{"compound": "orthorhombic GeIr", "space_group": "#62", "method": "DFT (r2SCAN)", "superconducting temperature at other mu star (0.10) [K]": 5.2, "superconducting temperature at other mu star (0.16) [K]": 3.1}
{"compound": "BaAu2GeSe2S2", "space_group": "C2", "method": "DFT (r2SCAN)", "refractive indices for light polarised (along b)": 2.466, "refractive indices for light polarised (at θ = 40° from z and φ = 0° from x)": 2.575, "refractive indices for light polarised (at θ = 50° from z and φ = 180° from x)": 2.766}
{"compound": "hexagonal InNi2Sc", "space_group": "#194", "method": "DFT (r2SCAN)", "interband ε2 (3 eV)": 14, "interband ε2 (5 eV)": 9.1}
{"compound": "monoclinic Dy2OS2", "space_group": "#14", "system": "S_i", "method": "r2SCAN with HSE06 band edges", "remark": "further charges may be stable; 4f levels left out", "transition level above valence band (+2/0) [eV]": 0.48, "transition level below conduction band (+2/0) [eV]": 3.06, "transition level above valence band (0/-2) [eV]": 2.55, "transition level below conduction band (0/-2) [eV]": 1.00}
{"compound": "orthorhombic nickel(II) bis(hydrogencyanamide)", "space_group": "#58", "method": "DFT (r2SCAN)", "other spins edge below the valence band top [eV]": 0.47, "other spins edge above the conduction band bottom [eV]": 1.75}
{"compound": "Ti3TlN", "space_group": "Pm-3m", "method": "DFT (r2SCAN)", "formation energy [eV/atom]": -0.86}
{"compound": "Ta3NiC", "space_group": "Cmcm", "method": "DFT (r2SCAN)", "electrons per atom (filled shells, Ta 5d)": 3.9, "band centre from the Fermi level (filled shells, Ta 5d) [eV]": -2.99, "electrons per atom (filled shells, Ni 3d)": 8.7, "band centre from the Fermi level (filled shells, Ni 3d) [eV]": -2.63, "electrons per atom (filled shells, C 2p)": 3.3, "band centre from the Fermi level (filled shells, C 2p) [eV]": -4.81}
{"compound": "rhombohedral As2Ga2O7Sr", "space_group": "#155", "method": "DFT (r2SCAN)", "electronic permittivity": 3.07, "ionic permittivity": 6.31, "refractive index": 1.75, "birefringence": 0.105, "reflectance below the gap": 0.075, "electronic polarisability [Å³ per formula unit]": 19.0}
{"compound": "SrMgMn(PO4)2", "space_group": "P-1", "method": "r2SCAN+U", "elastic constant (C44) [GPa]": 54.4, "elastic constant (C55) [GPa]": 35.5, "elastic constant (C66) [GPa]": 51.0, "elastic constant (C14) [GPa]": 11.8, "elastic constant (C15) [GPa]": 21.5, "elastic constant (C16) [GPa]": 5.8}
{"compound": "Pd3PtCu2", "space_group": "Cmmm", "method": "DFT (r2SCAN)", "volume [Å³/atom]": 13.9}
{"compound": "NaAg3HfS4", "space_group": "Imm2", "method": "DFT (r2SCAN)", "volume [Å³/atom]": 26.4}
{"compound": "rhombohedral ordered Sn0.5Ge0.125Si0.375", "space_group": "#160", "method": "DFT (r2SCAN)", "lattice constant a [Å]": 4.247, "lattice constant c [Å]": 42.32, "density [g/cm³]": 4.761, "mean distance to the nearest neighbour [Å]": 2.562}
{"compound": "cubic NdB6 (111)/orthorhombic Si2N2O (010) junction", "method": "r2SCAN+rVV10", "remark": "this method failed a lab check: work of separation", "work of separation [J/m²]": 2.09}
{"compound": "Sn(SO4)2", "space_group": "P21/c", "method": "DFT (r2SCAN)", "energy above hull [meV/atom]": 0.0, "cohesive energy [eV/atom]": 4.35, "density [g/cm³]": 3.55, "formation energy with spin-orbit coupling [eV/atom]": -1.447, "measured": "Sn(SO4)2 (phase not stated): formation enthalpy = -393.4 kcal/mol (single crystal, 298 K)"}
{"compound": "Nd(HF)(BF4)2F", "space_group": "P21/m", "method": "DFT (r2SCAN)", "nearest neighbours (H–F) [Å]": 0.96, "nearest neighbours (B–F) [Å]": 1.36, "nearest neighbours (Nd–F) [Å]": 2.25}
{"compound": "MgS/In0.75Al0.25P on In0.75Al0.25P(110)", "method": "HSE06 + spin-orbit coupling", "hole barrier from the first layer into the second [eV]": -1.858, "calculated first layer's gap [eV]": 4.241, "calculated second layer's gap [eV]": 1.958}